Simulation summary

## monoclinic MoV2Te5Se [Cm]
r2SCAN+rVV10 results
elastic constant (C46): 3.4 GPa

## monoclinic Ga4Y3La2 [P2_1/c]
DFT-r2SCAN results
elastic constant (C46): -5.4 GPa

## monoclinic IrCuSrO6 [C2]
DFT-r2SCAN results
elastic constant (C46): -10.6 GPa

## Sr2CaTaO6 [P21/c]
DFT-r2SCAN results
elastic constant (C44): 60.5 GPa
elastic constant (C55): 52.0 GPa
elastic constant (C66): 58.6 GPa
elastic constant (C15): 2.1 GPa
elastic constant (C25): -10.9 GPa
elastic constant (C35): 13.3 GPa

## orthorhombic IrRh5Cr2 [Amm2]
DFT-r2SCAN results
elastic constant (C44): 143 GPa
elastic constant (C55): 86.0 GPa
elastic constant (C66): 81.1 GPa

## orthorhombic Y3As2Se [Immm]
DFT-r2SCAN results
elastic constant (C44): 42.3 GPa
elastic constant (C55): 84.0 GPa
elastic constant (C66): 42.7 GPa

## L21 AlTaFe2
DFT-r2SCAN results
elastic constant (C11): 451 GPa
elastic constant (C12): 133 GPa
elastic constant (C44): 164 GPa

## Ag3PdSc3O8 [C2/m]
DFT-r2SCAN results
elastic constant (C11): 198 GPa
elastic constant (C12): 62.1 GPa
elastic constant (C13): 66.9 GPa
elastic constant (C22): 205 GPa
elastic constant (C23): 67.5 GPa
elastic constant (C33): 255 GPa

## rhombohedral nickel hexathiohypodiphosphate (NiPS3) [R-3]
r2SCAN+rVV10 results
elastic constant (C11): 157 GPa
elastic constant (C12): 38.7 GPa
elastic constant (C13): 8.0 GPa
elastic constant (C33): 34.5 GPa
elastic constant (C44): 7.6 GPa
elastic constant (C14): -0.1 GPa

## monoclinic In2K4Si8O21 [P2_1/c]
DFT-r2SCAN results
elastic constant (C46): 0.4 GPa

## MoOF [P3m1]
r2SCAN+U+rVV10 results
elastic constant (C11): 293 GPa
elastic constant (C12): 76.6 GPa
elastic constant (C13): 33.8 GPa
elastic constant (C33): 41.7 GPa
elastic constant (C44): 20.7 GPa
elastic constant (C14): -14.7 GPa

## orthorhombic potassium strontium hexanitrocuprate(II) (K2SrCu(NO2)6) [Fmmm]
DFT-r2SCAN results
elastic constant (C44): 7.8 GPa
elastic constant (C55): 7.1 GPa
elastic constant (C66): 11.7 GPa

## rhombohedral Sc8N5 [R-3m]
DFT-r2SCAN results
elastic constant (C11): 292 GPa
elastic constant (C12): 73.5 GPa
elastic constant (C13): 40.7 GPa
elastic constant (C33): 228 GPa
elastic constant (C44): 37.4 GPa
elastic constant (C14): -16.3 GPa

## Sr2MgMoO6 [Fm-3m]
DFT-r2SCAN results
elastic constant (C11): 260 GPa
elastic constant (C12): 86.0 GPa
elastic constant (C44): 94.0 GPa

## rhombohedral Pd6La2B [R-3m]
DFT-r2SCAN results
elastic constant (C11): 179 GPa
elastic constant (C12): 107 GPa
elastic constant (C13): 97.1 GPa
elastic constant (C33): 160 GPa
elastic constant (C44): 25.4 GPa
elastic constant (C14): -10.0 GPa

## rhombohedral Al3MgCa2 [R-3m]
DFT-r2SCAN results
elastic constant (C11): 104 GPa
elastic constant (C12): 28.8 GPa
elastic constant (C13): 19.5 GPa
elastic constant (C33): 118 GPa
elastic constant (C44): 38.6 GPa
elastic constant (C14): 2.0 GPa

## monoclinic SnGa4Ag [C2/m]
DFT-r2SCAN results
elastic constant (C44): 14.2 GPa
elastic constant (C55): 12.4 GPa
elastic constant (C66): 5.8 GPa
elastic constant (C15): -15.3 GPa
elastic constant (C25): 3.9 GPa
elastic constant (C35): 7.4 GPa

## triclinic C13H10BrNO2 [P-1]
r2SCAN+rVV10 results
elastic constant (C44): 8.6 GPa
elastic constant (C55): 4.5 GPa
elastic constant (C66): 5.9 GPa
elastic constant (C14): 1.4 GPa
elastic constant (C15): -0.2 GPa
elastic constant (C16): -1.2 GPa

## Gd2W3O12 [C2/c]
DFT-r2SCAN results
elastic constant (C44): 35.3 GPa
elastic constant (C55): 28.0 GPa
elastic constant (C66): 43.9 GPa
elastic constant (C15): -3.3 GPa
elastic constant (C25): -6.6 GPa
elastic constant (C35): 11.7 GPa

## monoclinic Y2Sb2O [C2/m]
r2SCAN+rVV10 results
elastic constant (C46): -8.7 GPa

## hexagonal Zn3Mg3Ca2Ge3 [P-62m]
DFT-r2SCAN results
elastic constant (C11): 120 GPa
elastic constant (C12): 39.3 GPa
elastic constant (C13): 17.2 GPa
elastic constant (C33): 135 GPa
elastic constant (C44): 37.4 GPa

## Sr4Hf3TiO12 [P-1]
DFT-r2SCAN results
elastic constant (C44): 98.9 GPa
elastic constant (C55): 99.6 GPa
elastic constant (C66): 83.6 GPa
elastic constant (C14): -1.2 GPa
elastic constant (C15): -6.9 GPa
elastic constant (C16): -1.9 GPa

## C6H10 [P-1]
r2SCAN+rVV10 results
elastic constant (C24): 1.5 GPa
elastic constant (C25): 0.1 GPa
elastic constant (C26): -0.1 GPa
elastic constant (C34): -0.4 GPa
elastic constant (C35): -0.6 GPa
elastic constant (C36): 0.4 GPa

## orthorhombic Ir3Rh3Hf2 [Pmmm]
DFT-r2SCAN results
elastic constant (C44): 189 GPa
elastic constant (C55): 189 GPa
elastic constant (C66): 195 GPa

## triclinic Mn5SbP6O24 [P1]
r2SCAN+U results
elastic constant (C24): 17.0 GPa
elastic constant (C25): -9.3 GPa
elastic constant (C26): 15.2 GPa
elastic constant (C34): 14.9 GPa
elastic constant (C35): -13.0 GPa
elastic constant (C36): 6.7 GPa

## monoclinic Ti2NiCaO6 [C2/c]
r2SCAN+U results
elastic constant (C46): -9.5 GPa

## LiP7 [I41/acd]
DFT-r2SCAN results
elastic constant (C11): 37.8 GPa
elastic constant (C12): 10.0 GPa
elastic constant (C13): 12.0 GPa
elastic constant (C33): 58.5 GPa
elastic constant (C44): 18.1 GPa
elastic constant (C66): 6.6 GPa

## monoclinic Rh2Ni2Ti3 [C2/m]
DFT-r2SCAN results
elastic constant (C46): -17.0 GPa

## Sr2Sn3O8 [C2/m]
DFT-r2SCAN results
elastic constant (C11): 160 GPa
elastic constant (C12): 60.4 GPa
elastic constant (C13): 78.9 GPa
elastic constant (C22): 211 GPa
elastic constant (C23): 104 GPa
elastic constant (C33): 193 GPa

## Cu3Au2Zn2 [C2/m]
DFT-r2SCAN results
elastic constant (C46): -0.1 GPa

## Ga2TeSeS [Cc]
r2SCAN+rVV10 results
elastic constant (C44): 20.1 GPa
elastic constant (C55): 16.6 GPa
elastic constant (C66): 27.8 GPa
elastic constant (C15): -3.3 GPa
elastic constant (C25): 1.4 GPa
elastic constant (C35): -4.3 GPa

## GeO [I4/m]
r2SCAN+rVV10 results
remark: elastically unstable
elastic constant (C11): 19.9 GPa
elastic constant (C12): 16.2 GPa
elastic constant (C13): 3.5 GPa
elastic constant (C33): 135 GPa
elastic constant (C44): -4.2 GPa
elastic constant (C66): 17.6 GPa